r2SCAN run on SnSiO4 (Cmcm) finished: volume of the conventional unit cell (24 atoms) = 282.0 Å³
PET-MAD-S 1.6 (machine-learned potential) run on Ba3Ag4In2 (C2/m) finished: volume of the conventional unit cell (Z = 2) = 547.1 Å³
MACE-MPA-0 (machine-learned potential) run on ZrFe4Pd (F-43m) finished: volume of the conventional unit cell (Z = 4) = 335.4 Å³, volume per atom = 13.98 Å³
r²SCAN+U run on Mn3OsO6 (R3) finished: volume of the conventional unit cell (hexagonal axes, Z = 3) = 329.4 Å³, volume per atom = 10.98 Å³
AM05 run on PtCoO2 (R-3m) finished: volume of the conventional unit cell (hexagonal axes, Z = 3) = 121.2 Å³, volume per atom = 10.10 Å³
r2SCAN run on TmMnGe (Pnma) finished: volume of the conventional unit cell = 229.7 Å³, number of atoms in the cell = 12
PBE run on CrB-type strontium monosilicide finished: volume of the conventional unit cell (Z = 4) = 222.1 Å³, volume per atom = 27.77 Å³
r²SCAN+D4 run on C5H9O3NS (P1) finished: volume of the conventional unit cell = 172.9 Å³, number of atoms in the cell = 19
r²SCAN+rVV10 run on BaCuGa3 (I4mm) finished: volume of the conventional unit cell (10 atoms) = 209.2 Å³, volume per atom = 20.92 Å³
HSEsol run on Nb4ZnAlC2 (P-6m2) finished: volume of the conventional unit cell (8 atoms) = 113.8 Å³
r²SCAN+rVV10 run on MgSnAsP (I212121) finished: volume of the conventional unit cell = 416.3 Å³, number of atoms in the cell = 16
HSE06 run on BaFe2(SeO3)4 (P2/c) finished: volume of the conventional unit cell (38 atoms) = 570.0 Å³